DFT results

Calculations on a tetragonal InGaAs2(100) [zincblende (110)]/tetragonal CdSnAs2(110) heterostructure with r2SCAN+rVV10 with HSE06 band edges (remark: not checked against measurements) yield a valence band lineup (InGaAs2 measured from CdSnAs2) of -0.02 eV and a conduction band lineup (InGaAs2 measured from CdSnAs2) of 0.35 eV. With r2SCAN+U, we obtain for NiGeWO6 (space group Pbcn) (remark: the magnetic order is undecided) a maximum atomic magnetic moment μ_max of 1.68 μB, a volume magnetization μ0M of 0.25 T and an energy of the lowest non-ferromagnetic order relative to the ferromagnetic state of 0.0 meV per magnetic atom. With r2SCAN+rVV10 with HSE06 band edges, we obtain for substitutional F on the O site (F_{O}) in monoclinic palladium nitrate (Pd(NO3)2) (space group P21/c) (crystallographic site 4e, x/a = 0.03, y/b = 0.19, z/c = 0.21) (remark: further charges may be stable) a zero-phonon line for hole capture in charge state -1 of 2.01 eV, a lattice relaxation energy for hole capture by the -1 charge state of 0.43 eV and an emission peak energy for radiative hole capture in charge state -1 of 1.58 eV. With r²SCAN, we obtain for orthorhombic ZrVCo (space group Imma) a density of states at the Fermi energy of 0.85 per eV per atom. Calculations on monoclinic Sr3Co2O6 (space group C2/c) with r2SCAN+U yield a nearest-neighbour bond length d(Co–O) of 1.93 Å and a nearest-neighbour bond length d(Sr–O) of 2.47 Å. With HSE06 with spin–orbit coupling, we obtain for the GaSb0.6875As0.3125–Al0.3125Ga0.6875As0.4375Sb0.5625 heterointerface (substrate: InP(001)) a conduction band lineup (Al0.3125Ga0.6875As0.4375Sb0.5625 measured from GaSb0.6875As0.3125) of 0.210 eV, a valence band lineup (GaSb0.6875As0.3125 measured from Al0.3125Ga0.6875As0.4375Sb0.5625) of 0.265 eV, a calculated energy gap of GaSb0.6875As0.3125 of 0.652 eV and a calculated energy gap of Al0.3125Ga0.6875As0.4375Sb0.5625 of 1.127 eV. With r²SCAN, we obtain for FeRh2Pt6 (space group P42/mnm) a density of states at the Fermi energy including spin-orbit interaction of 0.85 per eV per atom and a cohesive energy including spin-orbit coupling of 5.26 eV atom⁻¹. Calculations on Cs3Na2SnP3 (space group Cmce) with HSE yield a calculated direct band gap of 1.95 eV, a calculated band gap in the presence of spin-orbit coupling of 1.94 eV and a calculated spin-orbit-corrected direct band-gap energy of 1.94 eV. With r²SCAN, we obtain for a (010)-oriented surface of monoclinic YMoN3 (space group C2/c) (terminated by 2 N, with Y beneath, from the bulk band edges) a surface electron affinity χ of 3.93 eV. With r2SCAN shifted to the HSE06 gap with spin–orbit coupling, we obtain for cubic CsNa3Pa4O12 (space group Im-3) a long-wavelength refractive index of 1.96, an ε∞ of 3.83, a refractive index at a wavelength of 589 nm of 2.00, a reciprocal dispersive power of 35, an optical absorption edge at 1 μm⁻¹ (direct transitions only) of 4.92 eV and a calculated absorption threshold measured from the band-gap energy of 0.53 eV. Calculations on Cu5Ge2Te7 (space group C2) with r2SCAN+rVV10 yield a density of states at the Fermi energy including spin-orbit interaction of 0.27 per eV per atom. With HSE06+D3(BJ), we obtain for triclinic C6H16O14 (space group P-1) (-1.5% isotropic strain within the (001) plane) a calculated bandgap of 6.75 eV. Calculations on orthorhombic Ti8PbGe3 (space group Imm2) with GGA-PBEsol yield a cell volume per atom of 16.0 Å3/atom. With r2SCAN+D3(BJ), we obtain for an ultrathin sheet of trigonal Sn3S5Se (space group P31m) (2-layer-thick film) a harmonic mean of the directional hole effective masses of 0.478 m_e. With r2SCAN with spin–orbit coupling, we obtain for tetragonal MgP2 (space group P43212) an intrinsic Seebeck coefficient at 900 K of -466 μV/K. Calculations on cubic LaRu2(110)/cubic InAs(110) with r2SCAN+rVV10 (remark: this method failed a lab check: work of separation) yield a work of interfacial separation of 2.28 J/m^2.